Computed values

At the HISS+SOC level, MgCd2HgSeTe3 (Cm, no. 8) shows a volume of the unit cell of 523.6 Å³ and a number of formula units Z of 2. At the EAM (force field) level, Ti2PtAl5 (P2, no. 3) shows a unit cell volume of 130.6 Å³ and a number of atoms in the cell of 8.